First-principles data

DFT (r2SCAN) run on BaWO3(SeO3) (space group P21/c) finished: electric field gradient V_zz at Ba = 5.26 ×10²¹ V/m², η_Q(Ba) = 0.67, magnitude of the Ba quadrupole coupling constant = 30.0 MHz, highest-frequency Ba NQR line = 16.1 MHz, electric field gradient V_zz at W = 18.3 ×10²¹ V/m², η_Q(W) = 0.31
DFT (r2SCAN) run on Al4IrRhSc2 (space group #38) finished: electric field gradient V_zz at Rh = -3.39 ×10²¹ V/m², η_Q(Rh) = 0.88
DFT (r2SCAN) run on SrAgSF (space group P4/nmm) finished: electric field gradient V_zz at S = 3.70 ×10²¹ V/m², η_Q(S) = 0.00, magnitude of the S quadrupole coupling constant = 6.21 MHz, highest-frequency S NQR line = 3.11 MHz, electric field gradient V_zz at F = 0.66 ×10²¹ V/m², η_Q(F) = 0.00
DFT (r2SCAN) run on ordered Ba0.75Ca0.25B6 (space group #123) finished: electric field gradient V_zz at Ca = -0.06 ×10²¹ V/m², η_Q(Ca) = 0.00, magnitude of the Ca quadrupole coupling constant = 0.062 MHz, highest-frequency Ca NQR line = 0.013 MHz
DFT (r2SCAN) run on Ba4Al3TiO20P4F4 (space group #2) finished: electric field gradient V_zz at Ti = -8.93 ×10²¹ V/m², η_Q(Ti) = 0.27, magnitude of the Ti quadrupole coupling constant = 53.4 MHz, highest-frequency Ti NQR line = 11.4 MHz
r2SCAN+rVV10 run on NbBaTlSe4 (space group #11) finished: electric field gradient V_zz at Tl = -2.02 ×10²¹ V/m², η_Q(Tl) = 0.44, electric field gradient V_zz at Ba = -4.98 ×10²¹ V/m², η_Q(Ba) = 0.92, magnitude of the Ba quadrupole coupling constant = 28.4 MHz, highest-frequency Ba NQR line = 16.1 MHz
r2SCAN+rVV10 run on KFr3H4 (space group #65) finished: electric field gradient V_zz at K = 0.69 ×10²¹ V/m², η_Q(K) = 0.50, magnitude of the K quadrupole coupling constant = 1.00 MHz, highest-frequency K NQR line = 0.522 MHz
DFT (r2SCAN) run on Al7AuCa2 (space group #115) finished: electric field gradient V_zz at Ca = 0.81 ×10²¹ V/m², η_Q(Ca) = 0.04, magnitude of the Ca quadrupole coupling constant = 0.797 MHz, highest-frequency Ca NQR line = 0.171 MHz
DFT (r2SCAN) run on ZrRu2Si2 (space group I4/mmm) finished: electric field gradient V_zz at Zr = -9.05 ×10²¹ V/m², η_Q(Zr) = 0.00, magnitude of the Zr quadrupole coupling constant = 38.5 MHz, highest-frequency Zr NQR line = 11.6 MHz, electric field gradient V_zz at Ru = 5.66 ×10²¹ V/m², η_Q(Ru) = 0.00
r2SCAN+rVV10 run on Zn2TlNaBr6 (space group #15) finished: electric field gradient V_zz at Zn = 2.67 ×10²¹ V/m², η_Q(Zn) = 0.89, magnitude of the Zn quadrupole coupling constant = 7.88 MHz, highest-frequency Zn NQR line = 2.12 MHz
DFT (r2SCAN) run on LaYCrN4 (space group P21/m) finished: electric field gradient V_zz at La = -12.8 ×10²¹ V/m², η_Q(La) = 0.18, magnitude of the La quadrupole coupling constant = 63.6 MHz, highest-frequency La NQR line = 13.6 MHz, electric field gradient V_zz at Y = -10.1 ×10²¹ V/m², η_Q(Y) = 0.73
r2SCAN+rVV10 run on NH4ZrF5·H2O (space group #14) finished: electric field gradient V_zz at N = 0.71 ×10²¹ V/m², η_Q(N) = 0.61, magnitude of the N quadrupole coupling constant = 0.349 MHz, highest-frequency N NQR line = 0.315 MHz, electric field gradient V_zz at Zr = -8.49 ×10²¹ V/m², η_Q(Zr) = 0.41
DFT (r2SCAN) run on Rb5SbO5 (space group #5) finished: electric field gradient V_zz at Sb = 5.65 ×10²¹ V/m², η_Q(Sb) = 0.54, magnitude of the Sb quadrupole coupling constant = 74.2 MHz, highest-frequency Sb NQR line = 21.2 MHz
r2SCAN+rVV10 run on C18H18N2O (space group #4) finished: electric field gradient V_zz at O = -17.3 ×10²¹ V/m², η_Q(O) = 0.32, magnitude of the O quadrupole coupling constant = 10.7 MHz, highest-frequency O NQR line = 3.15 MHz
DFT (r2SCAN) run on TiMgB4 (space group #191) finished: electric field gradient V_zz at Mg = 0.11 ×10²¹ V/m², η_Q(Mg) = 0.00, magnitude of the Mg quadrupole coupling constant = 0.549 MHz, highest-frequency Mg NQR line = 0.165 MHz, electric field gradient V_zz at Ti = 2.65 ×10²¹ V/m², η_Q(Ti) = 0.00
DFT (r2SCAN) run on GaAuSc2 (space group #123) finished: electric field gradient V_zz at Sc = -1.37 ×10²¹ V/m², η_Q(Sc) = 0.82, magnitude of the Sc quadrupole coupling constant = 7.27 MHz, highest-frequency Sc NQR line = 1.44 MHz, electric field gradient V_zz at Ga = 0.51 ×10²¹ V/m², η_Q(Ga) = 0.00